First-principles data

Q: What does r2SCAN give for V3Ir2Ga3 in P-62m?
A: The states at the Fermi level per eV per atom of its element (V 3d) is 1.07, the states at the Fermi level per eV per atom of its element (Ir 5d) is 0.38, the states at the Fermi level per eV per atom of its element (Ga 4s) is 0.017 and the states at the Fermi level per eV per atom of its element (Ga 4p) is 0.16.

Q: What does r2SCAN give for Sr5Ga2F16 in Ccce?
A: The gap slope with pressure is 71.1 meV/GPa, the calculated gap slope with log volume is -4.44 eV, the calculated least direct gap slope with log volume is -4.44 eV and the hydrostatic bulk modulus is 62.4 GPa.